Simulation summary

Compound & Space group & Method & Δn at 589 nm (for hν < direct E$_g$) & Index of refraction at λ = 589 nm (if hν is below the direct bandgap) \\
\hline
YNbO3 & Pca21 & r²SCAN with independent particles and HSE06's gap, at 589 nm & 1.172 & 2.88 \\
Mg4Te3S & Pmm2 & r²SCAN+rVV10 with independent particles and HSE06's gap, at 589 nm & 0.019 & 2.34 \\